First-principles data

Q: What does HSE06 give for LaZnAlP2O (R3m)?
A: The volume of the conventional unit cell (hexagonal axes, Z = 3) is 348.3 Å³.